First-principles data

- RuCoSrO5 (space group C2/c, #15): r2SCAN+U calculated bandgap energy 0.3 eV
- Ru3Ca8N8 (space group C2/m, #12): hybrid DFT (HSE06) calculated minimum direct band gap 0.76 eV
- Mn10NiN8 (space group C2/m, #12): DFT (r2SCAN) g(EF) 0.33 per eV per atom
- rock-salt HfC (space group Fm-3m), Ir substituting for Hf, 1 in 16: DFT (LDA) near-Fermi-level density of states (DOS, window half-width ≈ 0.4 eV) 0.257 states/eV per atom
- NbHfSiGe (space group P21/m, #11): DFT (r2SCAN) enthalpy of formation -0.6 eV per atom
- Pt5SrSi2 (space group Immm, #71): DFT (r2SCAN) (remark: metallic, and in good metals electrons carry most of the heat) bulk modulus divided by modulus of rigidity 2.29, longitudinal wave velocity 4.34 km/s, speed of sound (transverse waves) 2.28 km/s, average speed of sound 2.55 km/s, Debye temperature TD 295 K, κL,min 0.75 W/(m K)
- Al5N2As3 (space group I-4m2, #119): PET-OMat-S (machine-learned potential) (remark: without LO-TO splitting) highest phonon wavenumber at q = 0 (without LO–TO splitting) 559 cm-1
- Y2Rh3Pt (space group R-3m), (01-12) surface, ending in half a plane of Rh over Y: DFT (r2SCAN) surface energy 1.9 J m-2
- RaWP2O8 (space group C2/m, #12): r2SCAN+U minimum phosphorus–oxygen bond distance d_min 1.51 Å, minimum tungsten–oxygen bond distance d_min 1.97 Å, minimum radium–oxygen bond distance d_min 2.87 Å
- P4/nmm ThOTe(001) on Pm-3m BaSnO3(100): r2SCAN+rVV10 with HSE06 band edges valence band offset ΔEv (positive if lower in BaSnO3) 0.465 eV, conduction band offset ΔEc (positive if lower in BaSnO3) -1.58 eV
- LaSiP3 (space group P21/c, #14): DFT (r2SCAN) average Bader charge of La 1.76 e, average Bader charge of Si 2.06 e, average Bader charge of P -1.28 e
- In2MgSe2S2 (space group R-3m, #166), CB electrons: r2SCAN + spin-orbit coupling Seebeck coefficient at 900 K and a carrier concentration of 1e+18 cm⁻³ -419 μV/K, Seebeck coefficient at 900 K and a carrier concentration of 1e+19 cm⁻³ -229 μV/K, Seebeck coefficient at 900 K and a carrier concentration of 1e+20 cm⁻³ -83 μV/K
- CdB2TiO6 (space group R-3): DFT (PBEsol) enthalpy of formation -2.4 eV per atom
- AuRbTe (space group Pmma, #51), CB electrons: HSE06 + spin-orbit coupling Seebeck coefficient at room temperature and a carrier concentration of 1e+18 cm⁻³ -402 μV/K, Seebeck coefficient at room temperature and a carrier concentration of 1e+19 cm⁻³ -210 μV/K, Seebeck coefficient at room temperature and a carrier concentration of 1e+20 cm⁻³ -63 μV/K
- In2RhCa8 (space group C2/m, #12): DFT (r2SCAN) 3d-projected local density of states at the Fermi level per eV per calcium atom 0.64, 4d-projected local density of states at the Fermi level per eV per rhodium atom 0.18, 5s-projected local density of states at the Fermi level per eV per indium atom 0.020, 5p-projected local density of states at the Fermi level per eV per indium atom 0.81
- Sc2Se2S (space group C2/m, #12): hybrid DFT (HSE06) high-frequency relative permittivity 7.22, index of refraction (n) 2.69, Δn 0.122, normal-incidence reflectance below the band gap 0.209, electronic polarizability 19.1 Å³ per formula unit
- CrGdSrO4 (space group I4mm, #107): r2SCAN+U energy above hull (E_hull) 15 meV/atom, D_calc 6.75 g/cc
- AuMgCa (space group P4/nmm, #129): DFT (r2SCAN) volume per atom 24 Å³ per atom
- Al2Ni (space group Fm-3m, #225), (1 1 1) surface plane, spin-paired calculation: DFT (r2SCAN) work function φ 4.2 eV
- ZnCdGe2As4 (space group I-4, #82): r2SCAN + spin-orbit coupling (remark: The undoped crystal's own electrons and holes change the coefficient by 10 μV/K or more up to 10¹⁹ per cm³ at 600 K and up to 10¹⁹ at 900 K, and the second set's often at heavier doping and lower temperature too. Those values, of which some even have their sign reversed, hang on the gap, and on giving electrons and holes the same relaxation time. r2SCAN usually makes a gap too narrow. HSE06 gives these bands a gap of 0.69 eV) intrinsic Saa(300 K) -348 μV/K, intrinsic Saa(600 K) -170 μV/K, intrinsic Saa(900 K) -119 μV/K, undoped c-axis Seebeck coefficient at room temperature -337 μV/K, undoped c-axis Seebeck coefficient at 600 K -168 μV/K, undoped c-axis Seebeck coefficient at 900 K -112 μV/K
- CdAg2SiSe3S (space group Cm, #8): r2SCAN + spin-orbit coupling (remark: The undoped crystal's own electrons and holes change the coefficient by 10 μV/K or more up to 10¹⁸ per cm³ at 900 K, and the second set's often at heavier doping and lower temperature too. Those values hang on the gap, and on giving electrons and holes the same relaxation time. r2SCAN usually makes a gap too narrow. HSE06 gives these bands a gap of 1.51 eV) thermoelectric power of the undoped crystal at 600 K -555 μV/K, thermoelectric power of the undoped crystal at 900 K -385 μV/K
- Pt5Mo3 (space group Pmm2, #25), under uniaxial strain of +1.2% in the [100] direction: DFT (r2SCAN) volume per atom 15 Å³ per atom
- ZnFe2Y5 (space group I4/mcm, #140): DFT (r2SCAN) enthalpy of formation 0.0 eV per atom
- GaPt2Mg (space group P4/mmm, #123): hybrid DFT (HSE06) minimum optical phonon frequency ω_min at the Γ point (imaginary modes negative) 84.26 cm-1